DFT results

Compound; Space group; Method; Remark; Result
Fe5Ni7; C2/m; r2SCAN meta-GGA; -; "largest atomic moment 3.01 μB; magnetisation 1.68 T; size of the spin polarisation at Fermi level 57 %; lead of parallel spins over the best other order 65 meV per magnetic atom"
PrCoGe2; Cmcm, no. 63; r2SCAN meta-GGA; 4f moments left out; "largest atomic moment 0.78 μB; magnetisation 0.00 T; size of the spin polarisation at Fermi level 0.00 %; lead of parallel spins over the best other order -8 meV per magnetic atom"
Li4Cr2Si3O10; C2/c; r2SCAN+U; -; "largest atomic moment 3.11 μB; magnetisation 0.00 T; lead of parallel spins over the best other order -15 meV per magnetic atom"
CoPd2In3; P-3m1, no. 164; DFT (PBEsol); the magnetic order is undecided; "largest atomic moment 0.85 μB; magnetisation 0.00 T; size of the spin polarisation at Fermi level 0.00 %; lead of parallel spins over the best other order -4 meV per magnetic atom"
Ti4In3B2; C2/m, no. 12; r2SCAN meta-GGA; the magnetic order is undecided; "largest atomic moment 0.95 μB; magnetisation 0.00 T; size of the spin polarisation at Fermi level 0.00 %; lead of parallel spins over the best other order -3 meV per magnetic atom"
CaSc5Mn3; P21/m, no. 11; r2SCAN meta-GGA; the magnetic order is undecided; "largest atomic moment 3.67 μB; magnetisation 0.00 T; size of the spin polarisation at Fermi level 0.00 %; lead of parallel spins over the best other order -169 meV per magnetic atom"
V2SiO6; Pnma, no. 62; r2SCAN+U; -; "largest atomic moment 0.75 μB; magnetisation 0.00 T; lead of parallel spins over the best other order -16 meV per magnetic atom"
Y4MnN5; C2/m; r2SCAN meta-GGA; -; "largest atomic moment 2.98 μB; magnetisation 0.00 T; lead of parallel spins over the best other order -247.4 meV per magnetic atom"
AlWO2Cl4; Cmcm; r2SCAN+U+rVV10; the magnetic order is undecided; "largest atomic moment 0.40 μB; magnetisation 0.06 T; lead of parallel spins over the best other order 0.0 meV per magnetic atom"
Mn2Rh3O8H; R-3m; r2SCAN meta-GGA; the magnetic order is undecided; "largest atomic moment 2.93 μB; magnetisation 0.00 T"
ordered MgFeZr0.5Ti0.5P3O12; R3, no. 146; r2SCAN+U; -; "largest atomic moment 4.02 μB; magnetisation 0.00 T; lead of parallel spins over the best other order -16 meV per magnetic atom"
Tb2FeNiC2; P42/mnm, no. 136; r2SCAN meta-GGA; 4f moments left out; "largest atomic moment 1.77 μB; magnetisation 0.00 T; size of the spin polarisation at Fermi level 0.00 %; lead of parallel spins over the best other order -43.1 meV per magnetic atom"